Calculated properties

Within DFT (r2SCAN), tetragonal K2HgO2 (potassium mercury oxide) (space group #139) is found to have a shear modulus of 15.7 GPa, a Young's modulus of 40.8 GPa, a Poisson ratio of 0.30, a density of 4.87 g/cm³, a hydrostatic bulk modulus of 31.5 GPa and a universal anisotropy index of 1.3.
Sr5Cr2N6 (space group C2/c) was studied in DFT (r2SCAN), where its shear modulus equals 40.1 GPa, its Young's modulus equals 104 GPa, its Poisson ratio equals 0.30, its density equals 4.70 g/cm³, its hydrostatic bulk modulus equals 84.6 GPa and its universal anisotropy index equals 0.55.
Pu2C3-type dithorium tricarbide was studied in DFT (r2SCAN), where its shear modulus equals 87 GPa and its Young's modulus equals 219 GPa.
tetragonal ErCu4Al8 intermetallic (space group #139) was studied in DFT (r2SCAN), where its shear modulus equals 72.8 GPa, its Young's modulus equals 180 GPa, its Poisson ratio equals 0.24, its density equals 5.48 g/cm³, its hydrostatic bulk modulus equals 115 GPa and its universal anisotropy index equals 0.04.
Within DFT (r2SCAN), hexagonal La2PtCuGe2 (lanthanum platinum copper germanide) (space group #187) is found to have a shear modulus of 40.1 GPa, a Young's modulus of 105 GPa, a Poisson ratio of 0.31, a density of 8.31 g/cm³, a hydrostatic bulk modulus of 89.4 GPa and a universal anisotropy index of 0.12.
tetragonal YTiPt6 intermetallic (space group #123) was studied in DFT (r2SCAN), where its shear modulus equals 91.3 GPa, its Young's modulus equals 240 GPa, its Poisson ratio equals 0.31, its density equals 16.8 g/cm³, its hydrostatic bulk modulus equals 216 GPa and its universal anisotropy index equals 0.35.
orthorhombic CrPd3Au4 intermetallic (space group #71) was studied in DFT (r2SCAN), where its shear modulus equals 46.6 GPa, its Young's modulus equals 127 GPa, its Poisson ratio equals 0.37, its density equals 14.9 g/cm³, its hydrostatic bulk modulus equals 160 GPa and its universal anisotropy index equals 0.75.
rhombohedral KSr2As (potassium strontium arsenide) (space group #166) was studied in r2SCAN+rVV10, where its shear modulus equals 5 GPa and its Young's modulus equals 13 GPa.
monoclinic ScCo3Zn9 intermetallic (space group #12) was studied in DFT (r2SCAN), where its shear modulus equals 48.6 GPa, its Young's modulus equals 127 GPa, its Poisson ratio equals 0.31, its density equals 7.50 g/cm³, its hydrostatic bulk modulus equals 112 GPa and its universal anisotropy index equals 1.7.
Within DFT (r2SCAN), tetragonal Nb3Cu intermetallic (space group #129) is found to have a shear modulus of 39.6 GPa, a Young's modulus of 110 GPa, a Poisson ratio of 0.39, a density of 8.58 g/cm³, a hydrostatic bulk modulus of 173 GPa and a universal anisotropy index of 1.2.
tetragonal Mg6In2Sn intermetallic (space group #136) was studied in DFT (r2SCAN), where its shear modulus equals 17.5 GPa, its Young's modulus equals 46.5 GPa, its Poisson ratio equals 0.33, its density equals 4.00 g/cm³, its hydrostatic bulk modulus equals 45.1 GPa and its universal anisotropy index equals 0.03.
orthorhombic SrPdAl4 intermetallic (space group #51) was studied in DFT (r2SCAN), where its shear modulus equals 39.7 GPa, its Young's modulus equals 96.3 GPa, its Poisson ratio equals 0.21, its density equals 4.15 g/cm³, its hydrostatic bulk modulus equals 48.3 GPa and its universal anisotropy index equals 1.4.
Bi3Al5O12 (space group Ia-3d) was studied in DFT (r2SCAN), where its shear modulus equals 88 GPa and its Young's modulus equals 225 GPa.
Within DFT (r2SCAN), tetragonal ScCu6Si2 (scandium copper silicide) (space group #123) is found to have a shear modulus of 48.0 GPa, a Young's modulus of 129 GPa, a Poisson ratio of 0.35, a density of 6.75 g/cm³, a hydrostatic bulk modulus of 138 GPa and a universal anisotropy index of 2.6.
rhombohedral Zr3Fe8Ir intermetallic (space group #160) was studied in DFT (r2SCAN), where its shear modulus equals 86.2 GPa, its Young's modulus equals 219 GPa, its Poisson ratio equals 0.27, its density equals 8.84 g/cm³, its hydrostatic bulk modulus equals 158 GPa and its universal anisotropy index equals 0.08.
Within DFT (r2SCAN), tetragonal HfCuGe2 (hafnium copper germanide) (space group #129) is found to have a shear modulus of 78 GPa and a Young's modulus of 195 GPa.
Within DFT (r2SCAN), Y8NiAu2 (space group C2/m) is found to have a shear modulus of 21.9 GPa, a Young's modulus of 58.1 GPa, a Poisson ratio of 0.33, a density of 6.58 g/cm³, a hydrostatic bulk modulus of 55.3 GPa and a universal anisotropy index of 1.5.
tetragonal ScHfZn2 intermetallic (space group #123) was studied in DFT (r2SCAN), where its shear modulus equals 47.2 GPa, its Young's modulus equals 123 GPa, its Poisson ratio equals 0.30, its density equals 8.17 g/cm³, its hydrostatic bulk modulus equals 100 GPa and its universal anisotropy index equals 2.7.
tetragonal Sr5Pb3F (strontium lead fluoride) (space group #140) was studied in DFT (r2SCAN), where its shear modulus equals 21.5 GPa, its Young's modulus equals 52.7 GPa, its Poisson ratio equals 0.22, its density equals 5.89 g/cm³, its hydrostatic bulk modulus equals 31.6 GPa and its universal anisotropy index equals 0.29.
Y2Pt4ZnSi3 (space group P-4m2) was studied in DFT (r2SCAN), where its shear modulus equals 34.0 GPa, its Young's modulus equals 95.3 GPa, its Poisson ratio equals 0.40, its density equals 10.6 g/cm³, its hydrostatic bulk modulus equals 158 GPa and its universal anisotropy index equals 4.6.
Within DFT (r2SCAN), tetragonal SrLaSi4 (strontium lanthanum silicide) (space group #119) is found to have a shear modulus of 47.7 GPa, a Young's modulus of 117 GPa, a Poisson ratio of 0.22, a density of 4.19 g/cm³, a hydrostatic bulk modulus of 68.7 GPa and a universal anisotropy index of 0.21.
tetragonal zinc cadmium selenocyanate (CdZn(SeCN)4) (space group #82) was studied in DFT (r2SCAN), where its shear modulus equals 4.2 GPa, its Young's modulus equals 11.1 GPa, its Poisson ratio equals 0.31, its density equals 3.21 g/cm³, its hydrostatic bulk modulus equals 7.5 GPa and its universal anisotropy index equals 2.6. Experiment gives it a density of 3.338 g/cm³ (tetragonal, single crystal, X-ray density).
trigonal CIn2OZr4 (space group #164) was studied in DFT (r2SCAN), where its shear modulus equals 69.5 GPa, its Young's modulus equals 177 GPa, its Poisson ratio equals 0.27, its density equals 7.23 g/cm³, its hydrostatic bulk modulus equals 131 GPa and its universal anisotropy index equals 0.16.
Within r2SCAN+rVV10, In3As2Te (space group P-3m1) is found to have a shear modulus of 39 GPa and a Young's modulus of 98 GPa.